barium selenite (BaSeO3) [P21/m] / r2SCAN+U ΔSCF, scaled to measurement / estimated energy of Ce³⁺'s lowest 4f-5d absorption: 3.91 eV
strontium pyrovanadate (Sr2V2O7) [C2/m], temperature: 300 K / r2SCAN / median speed (heat carriers): 2.8 km/s
Rh-Au-In compound Rh6AuIn5 [Cmmm], (112) surface / r2SCAN / surface energy: 1.6 J/m2
orthorhombic CrB4 (100)/orthorhombic Zn2SnO4 (001) [spinel (100)] / r2SCAN+rVV10 (remark: this method failed a lab check: work of separation) / work of separation: 3.23 J/m²
Ag2HgSeCl2 [Cmc21] / r2SCAN+rVV10 / formation energy: -0.5 eV/atom
CuPdSbS3 [P212121] / r2SCAN / calculated band gap: 0.7 eV
Hf-Mn-Ru compound HfMnRu2 [Fm-3m] / r2SCAN / interband ε2 (3 eV): 22 / interband ε2 (5 eV): 13
MnFe2Br8 (manganese iron bromide) [C2/m] / r2SCAN+U+rVV10 / hole mass (along [10−1]): 27 m_e / hole mass (along b): 49 m_e
B5AlN4P2 [R3], +1% (0001) biaxial strain / r2SCAN / calculated smallest direct gap: 2.886 eV
Y-Zn-In compound Y2ZnIn [Fm-3m], +1% (110) biaxial strain / r2SCAN / volume: 25 Å³/atom
Li4RhZrO6 [C2] / r2SCAN / hole mass (along b): 3.5 m_e / hole mass (at 8° from a): 4.6 m_e / hole mass (at 8° from the normal to the ab plane): 9.0 m_e
SnHPO3 [Cc] / r2SCAN+rVV10 and r2SCAN / largest longitudinal e: 0.69 C/m² / largest longitudinal d: 25.3 pC/N / largest shear d: 22.5 pC/N / size of hydrostatic d: 30.0 pC/N / largest longitudinal g: 241 mV m/N / largest thickness coupling k2: 16.9 %